DFT results

Q: What does LDA (VWN) give for CaCdYZn (P4mm) (on the lattice of CaMgYZn)?
A: The calculated band gap is 0.00 eV.

Task: estimate the LDA result for ordered Zr0.75Ti0.25As (No. 156).
Answer: calculated band gap 0.00 eV

Task: estimate the MGGAC result for BaAgPO4 (I-4).
Answer: calculated band gap 3.10 eV

Task: estimate the PBEsol result for β-MnB (biaxially strained by -0.75% in the (010) plane).
Answer: calculated band gap 0.00 eV
As measured, unstrained MnB (Pnma) has a band gap of 0 eV (a metal, no gap).

Task: estimate the r2SCAN+rVV10 result for HfTiO2S2 (No. 4).
Answer: calculated band gap 1.83 eV

Task: estimate the HSE06 result for Zn2AlO2N (No. 44).
Answer: calculated band gap 1.79 eV

Task: estimate the HSE06 result for TiH2I3 (No. 194).
Answer: calculated band gap 2.17 eV

Q: What does r2SCAN give for Ti11Fe4Zn9 (No. 65)?
A: The calculated band gap is 0.00 eV.

Q: What does HSE06 give for K3RbHgP2 (No. 160)?
A: The calculated band gap is 1.56 eV.

Q: What does r2SCAN give for RhPdPt (No. 156)?
A: The calculated band gap is 0.00 eV.

Q: What does AM05 give for RbInS2 (I4/mcm)?
A: The calculated band gap is 2.26 eV.

Q: What does HSE06 give for Ti2V2O7 (C2/m)?
A: The calculated band gap is 2.96 eV.

Task: estimate the r2SCAN+U result for Bi6NpO12 (No. 148).
Answer: calculated band gap 2.38 eV

Task: estimate the HSE06 result for CaMnTeO6 (No. 149).
Answer: calculated band gap 4.23 eV

Q: What does r2SCAN give for Zr6CoSi2 (P-62m)?
A: The calculated band gap is 0.00 eV.

Task: estimate the r2SCAN+rVV10 result for the (11-20) surface of ordered In0.75Al0.25N (No. 166) (8.0-Å-thick slab).
Answer: calculated band gap 0.00 eV